First-principles data

Q: What does rVV10 give for C6HF5O (Cc)?
A: The unit cell volume (156 atoms) is 1723 Å³.

Q: What does GGA-PBEsol give for Nb3Mo3RuRh (Pmm2)?
A: The unit cell volume (8 atoms) is 126.1 Å³.

Task: estimate the GGA-PBE result for S (Cmmm).
Answer: unit cell volume (2 atoms) 34.27 Å³

Task: estimate the r²SCAN+rVV10 result for rock-salt RbF (Fm-3m).
Answer: unit cell volume (Z = 4) 174.5 Å³ and volume per atom 21.81 Å³

Task: estimate the PET-OMat-S (machine-learned potential) result for Pt3Cd3Ga2 (Pmm2).
Answer: unit cell volume 144.5 Å³ and number of formula units Z 1

Q: What does GGA-PBEsol give for SrLiFeO3 (P2/m)?
A: The unit cell volume is 152.9 Å³, the number of atoms in the cell is 12 and the volume per atom is 12.74 Å³.

Task: estimate the r²SCAN result for Ra4Hg (I4/m).
Answer: unit cell volume 581.1 Å³ and number of formula units Z 2

Task: estimate the HSE result for Sn2Te5 (C2/m).
Answer: unit cell volume 512.9 Å³, number of formula units Z 2 and volume per atom 36.64 Å³

Task: estimate the r²SCAN+D3(BJ) result for Li2ZrI6 (R-3).
Answer: unit cell volume (hexagonal axes) 921.9 Å³ and number of atoms in the cell 27

Q: What does r²SCAN give for BaSrCaWO6 (P222)?
A: The unit cell volume (Z = 4) is 575.6 Å³.

Task: estimate the GGA-PBE result for Sn4Ge3 (C2/m).
Answer: unit cell volume 356.5 Å³ and number of formula units Z 2

Task: estimate the LDA result for ZrSiSe (P4/nmm).
Answer: unit cell volume 106.0 Å³, number of atoms in the cell 6 and volume per atom 17.66 Å³